GGA-PBEsol predicts that Al1 As2 Ga6 In1 P6 (P1) has a volume of the unit cell (16 atoms) of 342.0 Å³.
GGA-PBEsol gives barium vanadium manganese phosphide (BaVMnP2) (I-4m2) (remark: doubtful) a unit-cell volume (Z = 2) of 186.5 Å³ and a volume per atom of 18.65 Å³.